Computed values

C6H14N4O6 [P2_1/c, #14] by HSE06+D3 => shortest C–X distance (X in the first shell) 1.087 angstrom, longest C–neighbour distance in the first coordination sphere 1.336 angstrom